Calculated properties

We ran DFT-HSE06 on IrMo₂Zn (space group P4/mmm) and found that its conventional cell volume is 58.02 Å³, its number of atoms in the cell is 4 and its volume per atom is 14.51 Å³. We ran DFT-PBE on MnO₈Pd₆ (space group Fm3̄m) and found that its conventional cell volume (60 atoms) is 719.0 Å³. We ran r2SCAN+D3(BJ) on Mo₂NbSe₄Te₂ (space group P6̄m2) and found that its conventional cell volume is 207.2 Å³, its number of formula units Z is 1 and its volume per atom is 23.02 Å³. We ran DFT-HSE06 on BaSn2S5 (space group Pccn) and found that its conventional cell volume (Z = 4) is 834.6 Å³. When Bi₃Cu₄SbSr₄ (space group Imm2) is calculated with DFT-HSE06, the conventional cell volume is 661.1 Å³ and the number of atoms in the cell is 24. When CuOTi₃ (space group Cmcm) is calculated with DFT-r2SCAN, the conventional cell volume (Z = 4) is 259.4 Å³. We ran optB88-vdW on Ge₂Hg₃MgSe₈ (space group C2) and found that its conventional cell volume (28 atoms) is 779.5 Å³. When Be12Co (space group I4/mmm) is calculated with DFT-PBE, the conventional cell volume (Z = 2) is 209.2 Å³.